Calculated properties

DFT (r2SCAN) gives Pd6B in Fddd a convex hull distance ΔE_hull of 0.0 meV/atom, a crystal binding energy relative to isolated atoms of 4.60 eV/atom, an electronic DOS g(EF) of 0.53 per eV per atom, an unenhanced Sommerfeld coefficient γ of 8.68 mJ/(mol K²) and a ρ of 11 g/cm³.
DFT (r2SCAN) gives Ni₆PtB₃ in P2₁/m a convex hull distance ΔE_hull of 77 meV/atom, a crystal binding energy relative to isolated atoms of 5.41 eV/atom, an electronic DOS g(EF) of 0.49 per eV per atom, an unenhanced Sommerfeld coefficient γ of 11.6 mJ/(mol K²), a ρ of 9.80 g/cm³ and a formation enthalpy with spin-orbit coupling of -0.193 eV/atom.